First-principles data

crystal & space group & theory & remark & net magnetic moment [μB/formula unit] \\
\hline
Cr$_{2}$Hf$_{3}$C$_{2}$N$_{3}$ & No. 107 & revTPSS & another spin order may be lower & 5.31 \\
CoAgScF$_{6}$ & No. 150 & r2SCAN meta-GGA & another spin order may be lower & 3.00 \\
Cr$_{5}$B & No. 47 & r2SCAN meta-GGA & - & 0.55 \\
GaIrRuCr & No. 216 & OFR2 & not the ground state & 2.04 \\
RhBaPO$_{6}$ & No. 149 & GGA-PBEsol & another spin order may be lower & 2.00 \\
MnCaC & No. 134 & r2SCAN+rVV10 & - & 0.00 \\
Heusler MnPd$_{2}$Ge & No. 225 & r2SCAN meta-GGA & - & 4.34 \\
Bi$_{2}$Fe$_{2}$Sr$_{2}$N & No. 12 & DFT-LDA & not the ground state & 0.00 \\
Fe$_{3}$V$_{2}$Si & No. 194 & r2SCAN+rVV10 & other calculations of this phase find no net moment & 5.93 \\
PbAl2S4 & I422 & r2SCAN+rVV10 & - & 0.00 \\
pyrite-type MgSe$_{2}$ & - & r2SCAN+rVV10 & - & 0.00 \\
WCo3 & Pm-3m & r2SCAN meta-GGA & - & 1.02 \\